formula  symmetry  case  theory  remark  result  lab value
AuZnCuSiTe4  I-4  -  HSE06+D3  -  net magnetization 0.00 μB per atom  -
4H-ZnSe  -  -  r²SCAN shifted to the HSE06 gap  -  RI (long-wavelength limit) 2.45; optical dielectric constant 6.02; refractive index at a wavelength of 589 nm 2.62; birefringence Δn at long wavelengths 0.008; birefringence value (Δn) at λ = 589 nm 0.006; absorption threshold for vertical transitions at α = 1 μm⁻¹ 2.48 eV  ZnSe (F-43m): refractive index 2.4 (at 2500 nm); ZnSe (zinc blende, F-43m): electronic permittivity 5.75
RuLuGe  Pnma  -  DFT-r2SCAN  -  unscreened free-carrier plasma energy ħω_p 3.24 eV; minimum unscreened plasma energy over polarizations 2.22 eV; lowest-energy plasmon 17.65 eV; solar absorptance of an opaque sample 48 %; visible light transmittance of a 10 nm film 27 %; hyperbolic window width 0.00 eV  -
In4NP3  P3m1  -  SG4  -  volume 22.7 A^3/atom  -
CaAgSi  P-6m2  -  DFT-r2SCAN  -  volume 21.1 A^3/atom  -
Si2N2O  Cmc21  -  DFT-PBEsol  -  softest optical mode frequency at q = 0 (negative if unstable) 177.9 cm⁻¹; mean phonon thermal conductivity κph at a temperature of 300 K 76.13 W/mK; mean phonon thermal conductivity κph at 300 K, excluding phonon-isotope scattering 77.27 W/mK  -
SnZnAgZr  Pmmm  -  DFT-r2SCAN  -  ρλ product along the least favorable axis 23.0 ×10⁻¹⁶ Ω m²  -
CaCo3O6  Cmcm  -  DFT-r2SCAN  -  volume 11.0 A^3/atom  -
Au4PdSr  F-43m  -  WC  -  DOS near EF (about ±0.2 eV) 0.202 states/eV per atom  -
Ti2N  R-3m  on the lattice of Hf2N  DFT-r2SCAN  -  DOS near EF (about ±0.2 eV) 0.912 states/eV per atom; Fermi velocity averaged over the Fermi surface 2.685 10⁵ m/s  -
tau-Al2Co21B6  -  Zn at infinite dilution  DFT-r2SCAN  -  Zn solution energy E_sol -0.17 eV; dissolution energy of zinc at saturation -0.06 eV; Zn-induced volume change per dopant atom 0.9 Å^3  -
Cr2Se3  R-3c  -  DFT-r2SCAN  -  effective mass of conduction electrons within the a–b plane 1.8 m0; electron effective mass along c 0.92 m0  -
YSbS3  P21/m  electrons as charge carriers  HSE06 + spin-orbit coupling  -  thermopower at 900 K for a doping level of 1e+18 cm⁻³ -673 μV/K; thermopower at 900 K for a doping level of 1e+19 cm⁻³ -476 μV/K; thermopower at 900 K for a doping level of 1e+20 cm⁻³ -278 μV/K; thermopower at 900 K for a doping level of 1e+21 cm⁻³ -76 μV/K  -
Sn4AlInNa2  P21  temperature: 900, bands: hse06, carriers: electrons, doping: 19  r²SCAN's bands fitted to HSE06's (with spin-orbit coupling)  -  HSE06+SOC band gap of the bands used 0.53 eV  -
Al2CaSiN4  Pmn21  -  DFT-r2SCAN  -  ΔE(VB1–VB2) 0.15 eV  -
PtCa2O4  Pbam  -  DFT-r2SCAN  -  electron effective mass along c 0.74 m0; electron effective mass along a 1.3 m0; conduction-band effective mass along b 3.2 m0  -
O1-CoO2  P-3m1  -  r²SCAN+U  -  highest magnetic moment on any atom 1.04 Bohr magnetons; magnetic polarization J 0.00 T; energy of the lowest non-ferromagnetic order relative to the ferromagnetic state -18.5 meV per magnetic atom  -
Ba3YPtRuO9  C2/m  -  DFT-r2SCAN  -  average spin moment per Ru atom including induced moments 2.91 Bohr magnetons  -
IrMnS3  R-3  -  DFT-r2SCAN  -  second-order elastic constant C11 187 GPa; second-order elastic constant C12 84.7 GPa; second-order elastic constant C13 76.1 GPa; second-order elastic constant C33 120 GPa; second-order elastic constant C44 44.5 GPa; second-order elastic constant C14 3.3 GPa  -
NbTlNa2O4  I-42m  -  MACE-MPA-0 (machine-learned potential)  doubtful: it relaxed to a cell whose proportions differ from the given one's by over 8%  formation energy from the elements -2.06 eV atom⁻¹  -
MoAm2Ra3O9  P-3m1  -  DFT-r2SCAN  -  theoretical band gap of the insulating spin channel 3.18 eV  -
Sc3Ca  P-6m2  -  DFT-r2SCAN  -  net magnetization 0.00 μB per atom  -
Cu2SiTe2Se  Cmc21  -  HSE06 + spin-orbit coupling  -  intrinsic charge-carrier density (ni, 600 K) 1.1e+16 cm^-3; intrinsic charge-carrier density (ni, 900 K) 5.1e+17 cm^-3  -
Rb2SeCl6  Fm-3m  -  r²SCAN+rVV10  -  mean atoms-in-molecules (AIM) charge on Rb 0.88 e; mean atoms-in-molecules (AIM) charge on Se 1.27 e; mean atoms-in-molecules (AIM) charge on Cl -0.51 e  -
FeMn2Cr  P4/mmm  -  DFT-r2SCAN  -  volume-normalised absorption cross-section of a small spherical particle in water over 400–700 nm 8.8 μm²/μm³; volume-normalised absorption cross-section of a small spherical particle in water over 700–1350 nm 4.7 μm²/μm³  -
BaBPO5  P3121  at 300 K  DFT-r2SCAN  -  intragrain lattice thermal conductivity along a for a grain size of 100 nm 1.0 W/mK; lattice thermal conductivity along the b axis within a single 100 nm grain 1.0 W/mK; κL ∥ c (within one 100 nm grain) 3.8 W/mK  -
NiAu2F8  P21/c  -  r²SCAN+U  -  bulk modulus B0 27 GPa  -
bixbyite In2O3  Ia-3  Si on In's site next to W on In's site  PBE0  -  E_bind (Si_In^1+ + W_In^3+ -> (Si_In-W_In)^4+, positive if bound) -0.04 eV  -
W3Sc2O12  P2/c  -  DFT-r2SCAN  -  bulk modulus B0 132 GPa  -
diamond cubic Si  Fd-3m  Al on Si's site, in the growth that favours it most  r²SCAN with HSE06 band edges  -  formation energy ΔEf with the Fermi level at the center of the bandgap 0.88 eV  -
monoclinic Ga2S3  -  native sulfur interstitial  DFT-HSE06  further charges may be stable  E(0/2+) - E_VBM 0.53 eV; E_CBM - E(0/2+) 2.41 eV; E(2−/0) - E_VBM 2.33 eV; E_CBM - E(2−/0) 0.62 eV  -
RuWHf4  P4/mmm  -  MACE-MPA-0 (machine-learned potential)  -  bulk modulus B0 137 GPa  -